Calculated properties

Crystal & Symmetry & Functional & Remark & Result \\
\hline
BiCaNa & F$\bar{4}$3m & r2SCAN & - & unit cell volume (12 atoms) 419.3 Å³ \\
CuSnO2 & P4mm & LDA & - & unit cell volume 57.20 Å³; number of formula units Z 1 \\
Ti4Ta3Hg2B12 & P-3m1 & r2SCAN & - & unit cell volume (Z = 1) 216.3 Å³ \\
Cs2LuGaO4 & Cc & r2SCAN & - & cell volume (32 atoms) 727.0 Å³ \\
Ti$_2$AlLiO$_6$ & P4/mmm & SevenNet-0 (machine-learned potential) & - & unit cell volume 111.6 Å³; number of atoms in the cell 10; volume per atom 11.16 Å³ \\
GaAlN$_2$ & P3m1 & PBE & - & cell volume V 44.89 Å³; number of formula units Z 1 \\
Ag$_2$SiS$_3$ & P2$_1$/c & r2SCAN & - & unit-cell volume 514.3 Å³; number of atoms in the cell 24 \\
Pb$_4$C$_3$Ge & P$\bar{4}$m2 & LDA & - & cell volume V (Z = 1) 158.3 Å³; volume per atom 19.78 Å³ \\
InGeTe$_3$ & P2$_1$/m & r2SCAN & - & cell volume 318.9 Å³; number of formula units Z 2 \\
SnCdP$_2$ & R3m & PET-OMAD-S (machine-learned potential) & - & volume of the conventional unit cell (hexagonal axes) 303.0 Å³; number of formula units Z 3 \\
MoNbSe$_3$Te & P3m1 & LDA & - & cell volume (Z = 1) 125.9 Å³ \\
wolframite-type ScTaO4 & P2/c & RPBE & - & unit-cell volume (12 atoms) 145.8 Å³; volume per atom 12.15 Å³ \\
Ba4AsBr5 & Immm & PBEsol & - & volume of the conventional unit cell 776.3 Å³; number of atoms in the cell 20 \\
NaSc5Ir4Ag2 & P4/nmm & r2SCAN & - & unit-cell volume 437.0 Å³; number of formula units Z 2 \\
SnMgO$_3$ & Cmcm & r2SCAN+D3(BJ) & - & unit cell volume (Z = 4) 213.9 Å³ \\
TiCrN$_2$ & R$\bar{3}$m & r2SCAN & - & volume of the conventional unit cell (hexagonal axes, Z = 3) 110.2 Å³ \\
CdHg$_2$SeTe$_2$ & P3m1 & LDA & - & volume of the unit cell 184.4 Å³; number of formula units Z 1 \\
Sr2LuNbO6 & Amm2 & LDA & - & cell volume V 275.2 Å³; number of atoms in the cell 20; volume per atom 13.76 Å³ \\
Ca5Cl2Br8 & P4/n & PET-MAD-S 1.6 (machine-learned potential) & - & conventional cell volume 828.5 Å³; number of formula units Z 2 \\
Rb$_5$KBr$_6$ & Cm & r2SCAN & - & unit cell volume (24 atoms) 974.7 Å³ \\
TaAlO$_4$ & C2/m & PBE & - & unit cell volume (24 atoms) 291.4 Å³ \\
Sc2Cu4SiGeC2 & Amm2 & PBEsol & - & cell volume V 261.5 Å³; number of atoms in the cell 20 \\
AlLiNa$_2$As$_2$ & Ibam & r2SCAN+rVV10 & - & cell volume V (24 atoms) 489.6 Å³; volume per atom 20.40 Å³ \\
Eu2Au4AgSn3 & P-4m2 & PBEsol & - & volume of the conventional unit cell 232.9 Å³; number of formula units Z 1 \\
Na$_4$ScNp$_3$N$_8$ & C2/m, No. 12 & r2SCAN & - & cell volume V (Z = 2) 449.3 Å³ \\
CCl$_2$Se$_4$ & Pna2$_1$ & vdW-DF3-opt2 & doubtful: it relaxed to a cell whose proportions differ from the given one's by over 8% & conventional cell volume 691.2 Å³; number of formula units Z 4 \\
CrAl$_2$Se$_2$S$_2$ & C2/m & r2SCAN+rVV10 & - & volume of the unit cell (14 atoms) 316.0 Å³; volume per atom 22.57 Å³ \\
Sr2MgTeO6 & P21/c & PBE & - & unit cell volume 258.2 Å³; number of atoms in the cell 20 \\
GaInSeS & R3m & r2SCAN+rVV10 & - & cell volume V (hexagonal axes) 304.3 Å³; number of formula units Z 3 \\
SnBa$_3$S$_4$ & P4/mmm & PET-OMat-S (machine-learned potential) & - & unit cell volume 254.1 Å³; number of atoms in the cell 8; volume per atom 31.76 Å³ \\
PbCd$_4$Zr$_5$B$_8$ & R3m & r2SCAN & - & conventional cell volume (hexagonal axes, 54 atoms) 778.1 Å³; volume per atom 14.41 Å³ \\
antiperovskite PdMn$_3$N & Pm$\bar{3}$m & r2SCAN & - & unit-cell volume 63.00 Å³; number of atoms in the cell 5 \\